DFT results

- Tl2Pt(CN)4 (space group P21/c): r²SCAN field gradient Vzz (Tl) -2.21 ×10²¹ V/m², field gradient's asymmetry (Tl) 0.84
- monoclinic VMoB2 (space group Pm): PBEsol volume 10 Å³ per atom